Within r2SCAN, AlB2-type zirconium diboride in P6/mmm is found to have a cell volume V (Z = 1) of 30.79 Å³ and a volume per atom of 10.26 Å³.
B2 AlRu in Pm-3m was studied in vdW-DF-cx, where its cell volume V (Z = 1) equals 26.59 Å³.
Within PET-OMat-S (machine-learned potential), Y4AsTe3 in I4/mmm is found to have a cell volume V of 453.8 Å³ and a number of formula units Z of 2.
Rb2Ce2ZnTe5 in Cmcm was studied in r2SCAN+rVV10, where its cell volume V equals 1530 Å³ and its number of atoms in the cell equals 40.
Within rVV10, BaCaRuGaO6 in F-43m (remark: not the ground state) is found to have a cell volume V (Z = 4) of 504.5 Å³ and a volume per atom of 12.61 Å³.
LiBeP in P4/nmm was studied in PET-OMat-S (machine-learned potential), where its cell volume V (6 atoms) equals 77.99 Å³.
BeGa2O4 in R-3 was studied in r2SCAN, where its cell volume V (hexagonal axes) equals 1400 Å³ and its number of atoms in the cell equals 126.
Co4Hf2SiGe3 in Amm2 was studied in N12, where its cell volume V equals 272.8 Å³, its number of formula units Z equals 2 and its volume per atom equals 13.64 Å³.
TiNb2CN2 in P-6m2 was studied in SevenNet-0 (machine-learned potential), where its cell volume V equals 65.81 Å³, its number of atoms in the cell equals 6 and its volume per atom equals 10.97 Å³.
GaNi2Al in Fm-3m was studied in PET-OMat-S (machine-learned potential), where its cell volume V equals 194.3 Å³ and its number of atoms in the cell equals 16.
Within PBEsol, Cs2LiInCl4 in P4mm is found to have a cell volume V of 272.8 Å³ and a number of atoms in the cell of 8.
Ba2Ca2P2O in I4/mmm was studied in r2SCAN+rVV10, where its cell volume V (14 atoms) equals 356.0 Å³.
Within MS2, La2Pt4InSn3 in P-4m2 is found to have a cell volume V of 222.0 Å³ and a number of formula units Z of 1.
Within PBE, Cs3AuSn4 in Pmmn is found to have a cell volume V (Z = 2) of 722.2 Å³.
BaFeTeO6 in P312 was studied in r2SCAN (remark: doubtful), where its cell volume V equals 133.7 Å³ and its number of atoms in the cell equals 9.
CePuP2 in R-3m was studied in r2SCAN, where its cell volume V (hexagonal axes) equals 292.9 Å³ and its number of formula units Z equals 3.
MgCd3S4 in P-43m was studied in HSE06+D3, where its cell volume V equals 190.2 Å³ and its number of formula units Z equals 1.
Within r2SCAN, VMnFe4Si2 in P4/mmm is found to have a cell volume V (8 atoms) of 89.36 Å³.
MgHfSiO5 in Cc was studied in r2SCAN, where its cell volume V equals 389.8 Å³ and its number of atoms in the cell equals 32.
Within B3LYP, La16Bi16O47Se in P1 is found to have a cell volume V (Z = 1) of 1658 Å³.
Within HSE06, La4Al2O9 in P21/c is found to have a cell volume V of 944.4 Å³ and a number of atoms in the cell of 60.
Ba2YBiO6 in R-3 was studied in r2SCAN, where its cell volume V (hexagonal axes) equals 475.8 Å³ and its number of formula units Z equals 3.
Within r2SCAN+rVV10, SrMnSi in P4/nmm is found to have a cell volume V (Z = 2) of 138.8 Å³.
Within PET-OMAD-S (machine-learned potential), TaRu in P4/mmm is found to have a cell volume V (Z = 1) of 30.92 Å³ and a volume per atom of 15.46 Å³.